Calculated properties

crystal & space group & case & method & remark & result & lab value \\
\hline
HfZr3STe7 & P3m1 & +0.8% biaxial strain in the (0001) plane & r²SCAN+D3(BJ) & - & density of states within about 0.4 eV of the Fermi energy 0.241 states/eV per atom; ΔE vs. the undeformed cell 1.115 meV per atom; half-trace of the in-plane stress tensor (compression negative) 0.792 GPa & - \\
Ba2Pt3AuGa4 & P-4m2 & Au_i⁰, vs. pure elements, 30 atoms/cell & HSE06 & doubtful: it includes the strain energy of another functional's geometry & formation energy 0.9 eV & - \\
BiSc3Te2 & Immm & - & r²SCAN+D4 & - & V/N 26 Å^3/atom & - \\
YSc2In3 & P4/mmm & - & r²SCAN & - & In 5p electron count per atom (filled states) 2.3; DOS-weighted average of E − E_F over occupied In 5p states -2.63 eV & - \\
C10H8Br2N2Pb & C2/c & - & HSE06 & - & computed energy band gap 2.7 eV & - \\
MgAl3 & P63/mmc & - & r²SCAN & - & N_3p(E_F) of Al in states/(eV·Al atom) 0.34 & - \\
amorphous Si4O5N2 & - & W on Si's site, mean over sites & r²SCAN & the same calculation in HSE06 failed its lab check in oxides; a learned potential made the glass & (+2/+1) thermodynamic transition level above the valence band edge -0.02 eV; (+1/0) thermodynamic transition level above the valence band edge 1.72 eV; acceptor ionization energy (0/-1) 2.92 eV & - \\
ordered Zr0.5Ti0.5Mn2 & C2/m & - & r²SCAN & - & mean net atomic charge of Zr from Bader analysis 1.17 e; mean net atomic charge of Ti from Bader analysis 1.13 e; mean net atomic charge of Mn from Bader analysis -0.58 e & - \\
Rb2BiPaO6 & Fm-3m & - & r²SCAN & - & Rb 4p electron count per atom (filled states) 5.9; occupied Rb 4p band centre relative to the VBM -8.39 eV; Bi 6s electron count per atom (filled states) 1.1; occupied Bi 6s band centre relative to the VBM -8.34 eV; Bi 6p electron count per atom (filled states) 1.1; occupied Bi 6p band centre relative to the VBM -3.62 eV & - \\
amorphous As20S40Se40 & - & - & r²SCAN+rVV10 & a learned potential made the glass & high-frequency relative permittivity (ε_∞) 6.54; relative permittivity ε_r (static) 8.90 & - \\
PtS2 & Pnma & - & r²SCAN & - & formation enthalpy -0.4 eV atom⁻¹ & PtS2 (P-3m1): formation enthalpy = -26 kcal/mol, or -0.376 eV/atom (298 K) \\
Cr2AsSe & P-6m2 & - & r²SCAN & - & real dielectric function ε_1(633 nm) 5.9; imaginary part of the relative permittivity at 633 nm 8.1 & - \\
ScNbO4 & Cmmm & - & r²SCAN & - & formation enthalpy -3.2 eV atom⁻¹ & - \\
double perovskite Sr2CuTeO6 & - & - & r²SCAN & - & modulus of rigidity (G) 55 GPa; E-modulus 145 GPa & - \\
Mn2MoN & R3m & (11-20) plane strained biaxially by +2%, remaining dimensions unchanged & r²SCAN & - & density of states within about 0.2 eV of the Fermi energy 0.758 states/eV per atom; average electron speed at the Fermi level 2.663 10⁵ m/s; spin polarisation near the Fermi level -5.79 %; largest single-site spin moment (m_max) 2.937 μB & - \\
Sr3Al2Ge2 & Immm & - & r²SCAN & - & rms vibrational amplitude of Ge in the a direction at 298 K 0.084 Å; square root of the b-axis mean-square displacement of Ge at 298 K 0.114 Å; r.m.s. amplitude of thermal vibration of Ge along the c-axis at T = 298 K 0.098 Å & - \\